* Nb3In (Pm-3n): PET-OMat-S (machine-learned potential) unit cell volume (8 atoms) 151.9 Å³
* Sr3ScCrO6 (R-3c): r2SCAN+U conventional cell volume (hexagonal axes, Z = 6) 889.7 Å³